Computed values

Formula & Symmetry & Functional & Root mean square Fermi speed [×10⁶ m/s] & Coupling weighted logarithmic mean phonon energy [meV] & Coupling weighted root mean square phonon energy [meV] & Lambda times mean square phonon energy [meV²] & Phonon energy below which half of lambda lies [meV] & Highest phonon energy [meV] \\
\hline
monoclinic WMo$_{3}$ & P2/m & r²SCAN & 0.89 & 22 & 24 & 210 & 23 & 34 \\